Formula  Space group  Case  Method  Result
ZrAl2Si  I4/mmm  -  DFT (r2SCAN)  unscreened plasma energy of free electrons 4.84 eV; least unscreened plasma energy over polarisations 4.50 eV; lowest plasmon 17.42 eV; sunlight absorbed by an opaque piece 43 %; daylight through a 10 nm film 15 %; width of hyperbolic range 0.00 eV
monoclinic Mg13Rh  C2/m  -  DFT (r2SCAN)  electrons outside the atoms per formula unit 0.79
BaZn(SeO3)2  P21/c  at 300 K  DFT (r2SCAN)  frequency below which heat is carried (50%) 33 cm-1; frequency below which heat is carried (90%) 169 cm-1
monoclinic Na2Tm2B2TeO10  P21/c  at 600 K  DFT (r2SCAN)  frequency below which heat is carried (50%) 61 cm-1; frequency below which heat is carried (90%) 275 cm-1